Calculated properties

compound  space group  system  method  remark  result
CsNiInF<sub>6</sub>  Imma, #74  -  r2SCAN+U  -  shear modulus μ 27 GPa; elastic modulus (E) 69 GPa
Ra<sub>2</sub>LuIrO<sub>6</sub>  Fm-3m, #225  -  r2SCAN  -  DOS(E<sub>F</sub>) 0.30 per eV per atom
Cs2Zr(PO4)2  P-3m1  -  r2SCAN + SOC  -  r2SCAN gap with SOC 4.82 eV
rhombohedral GST124  -  -  HSE06  -  calculated E<sub>g</sub> (direct) 0.60 eV; calculated electronic band gap E<sub>g</sub> with SOC included 0.17 eV; calculated lowest direct bandgap including spin-orbit interaction 0.17 eV
Zr<sub>3</sub>CoIr  C2/m, #12  -  r2SCAN  -  saturation magnetization 0.032 T; electron spin polarisation at ε<sub>F</sub> 8 %
Y<sub>2</sub>ScInS<sub>6</sub>  R3, #146  -  r2SCAN  -  electron effective mass 0.97 mₑ
Gd3UO4Br4  Amm2  -  r2SCAN+rVV10  -  interlayer distance in the bulk crystal 7.90 Å; minimum interatomic separation between neighbouring layers 3.66 Å
CaYPt<sub>4</sub>In<sub>2</sub>  P-6m2, #187  -  r2SCAN  -  ΔE<sub>f</sub> -0.95 eV/atom
Li<sub>2</sub>Be<sub>2</sub>PBi  P4mm, #99  -  PBEsol  -  softest optical mode frequency at q = 0 (negative if unstable) 71.77 cm^-1; average κ<sub>L</sub> at 300 K 3.630 W/(m K); lattice contribution to the thermal conductivity normal to the c axis at 300 K 4.354 W/(m K); κ<sub>l</sub>,avg (300 K, no isotope scattering) 3.635 W/(m K)
rubidium hexaiodotellurate  Fm-3m, #225  -  r2SCAN+rVV10  -  DOS effective mass m<sub>d</sub>* of the conduction band 0.67 mₑ; CB effective density of states at 300 K 1.4e+19 cm^-3; energy separation to the next conduction band 1.36 eV; effective hole mass 1.2 mₑ; m<sub>dh</sub>* 6.7 mₑ; valence-band effective DOS at 300 K 4.3e+20 cm^-3
Y<sub>2</sub>MgRu<sub>5</sub>Si<sub>2</sub>  P4/mbm, #127  -  r2SCAN  -  L* 72; a* -1; yellowness (b*) -1; colour coordinate C* (CIELAB) 2
alpha-triphosphorus pentanitride  C2/c, #15  -  r2SCAN  -  nearest-neighbour bond length d(P–N) 1.55 Å
CaCu4Zn2  -  (101) film, about 8 Å thick (on the ordered crystal's own axes), with Au for the outermost Cu  LDA  -  calculated band gap E<sub>g</sub> 0.00 eV
BaZn2(AsO4)2  P21/c  Mo on As's site, site 4e at 0.45 0.7 0.07  r2SCAN with HSE06 band edges  -  0–0 transition energy for hole capture starting from charge state 0 4.27 eV; lattice relaxation energy for hole capture by the 0 charge state 1.12 eV; mean phonon energy E<sub>ph</sub> for capture of a hole by the 0 charge state 78 meV; lower limit of the Huang-Rhys parameter for hole capture at q = 0 14.4; classical barrier ΔE<sub>b</sub> for non-radiative hole capture in the 0 charge state 2.21 eV; peak emission energy E<sub>em</sub> for hole capture at charge 0 (if radiative) 3.15 eV
V<sub>2</sub>Pd<sub>5</sub>Au<sub>5</sub>  P-1, #2  -  r2SCAN  -  magnetic moment 0.00 μ_B/atom
NiO  R-3m  +1.5% uniaxial strain along [1-100], other dimensions held  TM  doubtful  electron effective mass 1.00 mₑ
Ba<sub>2</sub>ZnSe<sub>3</sub>  Pnma, #62  -  r2SCAN+rVV10  -  pressure coefficient of the band gap dE_g/dP -38.6 meV/GPa; calculated band-gap deformation potential dE_g/d ln V 1.63 eV; calculated change in the smallest direct energy gap per unit volumetric strain 1.63 eV; K 42.2 GPa
SmZrF7  P21  -  r2SCAN  signs depend on the cell's orientation  electronic contribution to the Pockels coefficient r<sub>22</sub> -0.03 pm/V; electronic contribution to the Pockels coefficient r<sub>32</sub> 0.02 pm/V; electronic contribution to the Pockels coefficient r<sub>43</sub> 0.02 pm/V; electronic contribution to the Pockels coefficient r<sub>12</sub> 0.01 pm/V; electronic contribution to the Pockels coefficient r<sub>52</sub> 0.05 pm/V; electronic contribution to the Pockels coefficient r<sub>41</sub> 0.05 pm/V
Ba2CuAmO6  I4/mmm  -  r2SCAN  -  hull distance 9 meV atom⁻¹; E<sub>coh</sub> per atom 5.09 eV/atom; D<sub>calc</sub> 7.79 g/cm^3; formation enthalpy with spin-orbit coupling -2.439 eV/atom
IrTe<sub>2</sub>S<sub>6</sub>  C2/m, #12  -  r2SCAN+rVV10  -  B<sub>0</sub> 34 GPa
InSbGeTe<sub>4</sub>  R3m, #160  -  r2SCAN+rVV10  -  atomic volume 30.4 Å³ per atom
YPdZn  Cmcm, #63  -  PET-OMAD-S (machine-learned potential)  -  softest optical mode frequency at q = 0 (negative if unstable) 88.78 cm^-1
Fr2PbF4  I4/mmm  -  r2SCAN  -  atomic volume 25.6 Å³ per atom
ordered Sr<sub>0.5</sub>Ca<sub>0.5</sub>Sn  Pmc2<sub>1</sub>, #26  -  r2SCAN  -  average net Bader charge per Sr atom 1.32 e; average net Bader charge per Ca atom 1.37 e; average net Bader charge per Sn atom -1.34 e